compound & symmetry & theory & result \\
\hline
indium molybdenum oxide (InMo₄O₆) & P4/mbm, No. 127 & HSE06 & magnetic moment 0.09 μB per atom \\
potassium antimonide (KSb) & P2₁/c, No. 14 & r2SCAN+rVV10 & mean Bader charge (K) 0.76 e; mean Bader charge (Sb) -0.76 e \\